First-principles data

1. anion-initiated AlGaP$_{2}$ on silicon strained by +0%: VASP (LAK) (remark: positive if it keeps its carrier in the second material) ΔE$_{v}$ 0.282 eV, offset between the conduction band minima 0.844 eV